MgPd5 (space group Cmmm) / PET-MAD-S 1.6 (machine-learned potential) / energy of formation -0.3 eV per atom
orthorhombic Fe7C3 (space group Pnma) / HSE06+D3 / energy of formation 0.3 eV per atom
Sr2GeO4 (space group I4/mmm) / HSE06 / energy of formation -2.5 eV per atom
FeGaO3 (space group R-3) / HSE06 / energy of formation -1.8 eV per atom
GdSn (space group Pm-3m) / r²SCAN / energy of formation -0.6 eV per atom
MgZnPb2Bi4 (space group P4/mmm), 1 + 1 superlattice / PBEsol / energy of formation 0.0 eV per atom
Eu2Y3S6 (space group C2/m) / r²SCAN / energy of formation -2.4 eV per atom
Rb3NiH6 (space group Fm-3m) / PBEsol / energy of formation -0.2 eV per atom
Sr6(O2)7 (space group P-1) / r²SCAN / energy of formation -1.8 eV per atom
MgIr2Zn3Ge2 (space group P3m1) / r²SCAN / energy of formation -0.4 eV per atom
Rb2Tl2PbBr6 (space group C2/m) / r2SCAN+rVV10 / energy of formation -1.3 eV per atom
Y2NiSi (space group Amm2) / r²SCAN / energy of formation -0.7 eV per atom
Sc2Sb (space group P4/nmm) / PET-MAD-S 1.6 (machine-learned potential) / energy of formation -0.9 eV per atom
In4S5Te (space group C2/m) / MACE-MPA-0 (machine-learned potential) / energy of formation -0.4 eV per atom
MnCoZn2 (space group P4/mmm) / r2SCAN-L (remark: doubtful: it includes the strain energy of another functional's geometry) / energy of formation -0.1 eV per atom
In2AlPAs2 (space group P3m1) / vdW-DF-C09 (remark: doubtful: it includes the strain energy of another functional's geometry) / energy of formation -0.3 eV per atom
Rh2SbO6 (space group P42/mnm) / r²SCAN / energy of formation -1.2 eV per atom
Ba2Al3 (space group Immm) / r²SCAN / energy of formation -0.2 eV per atom
TaVSi2 (space group P2/m) / r²SCAN / energy of formation -0.2 eV per atom
Sn4S3Te (space group Cmmm) / SCAN (remark: doubtful: it includes the strain energy of another functional's geometry) / energy of formation -0.3 eV per atom
Ba3Al12S20 (space group P21) / r²SCAN / energy of formation -1.5 eV per atom
C18H15Br2Sb (space group Fdd2) / r2SCAN+rVV10 / energy of formation 0.0 eV per atom
Mg2Zr3TiO10 (space group Cm) / r²SCAN / energy of formation -3.4 eV per atom
Mg15Ti16RuO48 (space group R3) / r²SCAN / energy of formation -3.1 eV per atom
AgAuS2 (space group C2/m) / PBEsol / energy of formation -0.1 eV per atom
Hf2CoN (space group Cmcm) / r²SCAN / energy of formation -0.9 eV per atom
Cd4FeOSe4 (space group I-4) / LDA (remark: doubtful: it includes the strain energy of another functional's geometry) / energy of formation -0.5 eV per atom
CoPtNiAl3 (space group P4mm) / HSE06 (remark: doubtful: it includes the strain energy of another functional's geometry) / energy of formation -0.8 eV per atom
scheelite-type SrMoO4 / MS2 / energy of formation -2.6 eV per atom [measured: formation enthalpy -1561.1 kJ/mol, or -2.6966 eV/atom (298 K)]
Rb2Na2BaBi2 (space group R-3m) / r2SCAN+rVV10 / energy of formation -0.7 eV per atom
polar Dion–Jacobson phase CsNdNb2O7 / r²SCAN / energy of formation -3.1 eV per atom
W3S5Se (space group P3m1) / RPA@r2SCAN / energy of formation -0.9 eV per atom